Computed values

Rb2KTlCl4 in P2/m, #10 by r²SCAN+rVV10 shifted to the HSE06 gap => n(0) 1.68, ion-clamped dielectric constant 2.82, real refractive index (589 nm) 1.71, birefringence in the long-wavelength limit 0.005, birefringence Δn at 589 nm 0.006, Abbe number 32